crystal & symmetry & case & theory & highest spin magnetic moment among all atomic sites [Bohr magnetons] \\
\hline
CaReF₆ (calcium rhenium fluoride) & R3̄ & uniaxial [0001] strain of -2.4%, laterally clamped & LDA & 2.160 \\